First-principles data

According to r2SCAN+rVV10, GaC4N2H4Cl3 [C2/c] has an elastic constant C46 of -4.0 GPa. At the r2SCAN level, B2 ScAl shows an elastic constant C11 of 100 GPa, an elastic constant C12 of 72.9 GPa and an elastic constant C44 of 100 GPa. At the r2SCAN level, Al1 C2 Ti3 [P63/mmc] shows an elastic constant C11 of 380 GPa, an elastic constant C12 of 80.1 GPa, an elastic constant C13 of 70.8 GPa, an elastic constant C33 of 316 GPa and an elastic constant C44 of 128 GPa. At the r2SCAN+rVV10 level, Ag2 P1 Se4 Te1 [P1] shows an elastic constant C44 of 16.3 GPa, an elastic constant C55 of 10.4 GPa, an elastic constant C66 of 14.8 GPa, an elastic constant C14 of 9.0 GPa, an elastic constant C15 of 6.3 GPa and an elastic constant C16 of -4.9 GPa.